Compound; Symmetry; System; Method; Result
MnZrO3; R3c; double counting: following, bands: pbesol, kelvin: 600; PBEsol+DMFT at 600 K; "percentage of magnetic-ion-derived states at the poorer edge of the DMFT gap E_g, reported as 0 if E_g is zero or set by a wide band 3 %; DMFT average long-lived local moment per Mn atom 4.83 μ_B"
C₈H₁₀O₃; P2₁; -; r²SCAN+rVV10; calculated smallest direct gap 2.58 eV
La2MgPt4Si3; P-4m2; (100) surface, ending in LaMgPt2Si over LaPt2Si2 and, on the other side, ending in LaPt2Si2 over LaMgPt2Si; r2SCAN meta-GGA; "average surface formation energy 1.24 J m-2; mean tensile surface stress τ (in-plane average) 1.8 N/m"
K₂PdICl₃; Amm2; -; r²SCAN+rVV10; "I quadrupolar coupling magnitude 1103 MHz; highest I NQR frequency 331 MHz"
AuAlTe₂; Ibam; V(Al); r²SCAN+rVV10 with HSE06 band edges; "ε(-3/-2) − E_v 1.35 eV; E_c − ε(-3/-2) 0.06 eV"
tricalcium tungstate (Ca₃WO₆); R-3; -; r2SCAN meta-GGA; "average on-site harmonic force constant for calcium 151 N/m; average on-site harmonic force constant for tungsten 602 N/m; average on-site harmonic force constant for oxygen 203 N/m"
RbBaAs; Pnma; -; r²SCAN+rVV10 shifted to the HSE06 gap; "calculated E_onset − E_g 0.46 eV; energy at which direct absorption first reaches 10 per micrometre 2.54 eV; α_dir(589 nm) 0.85 per μm; ideal solar cell efficiency for a 0.5 μm thick absorber with direct absorption only 15.0 %"
full-Heusler Ru₂TiSi(110); -; terminated by Ru₂TiSi over Ru₂TiSi, from the bulk band edges; r2SCAN meta-GGA; surface electron affinity (EA) 3.88 eV